Simulation summary

* ScPd8In2 (C2/m): r2SCAN avg. Bader vol. (Sc) 10.0 Å3, avg. Bader vol. (Pd) 17.1 Å3, avg. Bader vol. (In) 15.2 Å3
* Y2MgPd5Zn2 (P4/mbm): r2SCAN 4d-projected local density of states at the Fermi level per eV per yttrium atom 0.76, 4d-projected local density of states at the Fermi level per eV per palladium atom 0.19, 3d-projected local density of states at the Fermi level per eV per zinc atom 0.011
* cubic LaNiO3: PBEsol formation energy -2.24 eV/atom
* In2Ga2As3Sb (P3m1), -1.6% uniaxial deformation along [1-100]: PBEsol cell volume per atom 26.7 Å³ per atom
* NiPdSn (P21/m): r2SCAN CIELAB lightness L* 80, a* value 0.00, CIELAB b* 8, chroma C* 8
* C6H8N10O10 (P-1), +1% biaxial strain in (001), no Poisson relaxation: HSE06+D3 computed minimum direct band gap 3.648 eV, E_strained − E_unstrained -0.133 meV/atom, ⟨σ_∥⟩ (tension positive) 0.613 GPa
* InAsF6 (R-3), F vacancy: r²SCAN with HSE06 band edges (remark: further charges may be stable) ZPL energy for electron capture by the 0 charge state 2.96 eV, Franck–Condon shift for electron capture at charge 0 1.65 eV, avg. phonon energy (e⁻ capture at q = 0) 35 meV, configuration-coordinate crossing-point barrier for electron capture by the 0 charge state 0.26 eV, peak photon energy emitted if electron capture by the 0 charge state is radiative 1.31 eV, 300 K emission peak width (FWHM) for capture of a CBM electron by the 0 charge state 0.74 eV
* Ta3B3N(010) surface (Cmcm): r2SCAN electron work function 2.47 eV
* NiGaF6 (R-3), spin polarisation off: LDA (remark: doubtful: it includes the strain energy of another functional's geometry) E − E(FM start) 183.4 meV per Ni atom
* Mg2Ir2Ga (Immm): r2SCAN avg. Bader vol. (Mg) 5.8 Å3, avg. Bader vol. (Ir) 28.8 Å3, avg. Bader vol. (Ga) 14.9 Å3
* Bi2O2(TeO3) (Aem2): r²SCAN+rVV10 and r²SCAN (remark: signs depend on the cell's orientation) piezoelectric coefficient d15 25.5 pC/N, piezoelectric coefficient d24 -0.8 pC/N, piezoelectric coefficient d31 -0.7 pC/N, piezoelectric coefficient d32 -3.8 pC/N, piezoelectric coefficient d33 5.2 pC/N
* HgNi3O4 (P-3m1): r²SCAN+U cell volume per atom 10.8 Å³ per atom
* Bi2AsTe (R-3m): r²SCAN+rVV10 d_NN(Bi–As) 2.99 Å, d_NN(Bi–Te) 3.22 Å
* AgGa0.367In0.633O2 (R-3m), disordered solid solution: r2SCAN formation energy -1.29 eV/atom
* Hf2NbZn6 (P6/mmm): r2SCAN ε″ (interband, 3 eV) 12, ε″ (interband, 5 eV) 15
* BaSrMnS3 (Pnma): r²SCAN+rVV10 1D u_rms(Ba) at 298 K 0.095 Å, 1D u_rms(Sr) at 298 K 0.108 Å, 1D u_rms(Mn) at 298 K 0.100 Å, 1D u_rms(S) at 298 K 0.101 Å
* Mn3AlC (Pm-3m): r2SCAN bulk modulus B_0 118 GPa
* CoIr5Ga4 (P4/mmm): r2SCAN ε″ (interband, 3 eV) 16, ε″ (interband, 5 eV) 7.9
* Pd3CuGa2 (Ibam): r2SCAN worst-axis resistivity scaling figure of merit ρ_0 × λ 15.6 ×10⁻¹⁶ Ω m²
* SrMnTeO6 (P312): HSE06, on the structure from r²SCAN, of the electrons alone, at long wavelengths optical anisotropy Δn 0.334, refractive index n 1.952
* MgZr3 (P4/mmm): r2SCAN reflectivity (450 nm) 58 %, reflectivity (550 nm) 57 %, reflectivity (633 nm) 61 %, reflectivity (650 nm) 61 %
* Cr3TeI7 (P3m1): r²SCAN+U+rVV10 iodine 5p occupation number per atom 5.3, occupied I 5p band center relative to the valence band maximum -2.33 eV
* 1T-ZrSe2 (P-3m1), self-trapped electron polaron: r²SCAN+rVV10 (remark: no self-trapped carrier was found) trapping energy 0.00 eV
* PbZn3SeTe3 (Pmm2): PET-MAD-S 1.6 (machine-learned potential) (remark: without LO-TO splitting) highest Γ-point phonon frequency 185 1/cm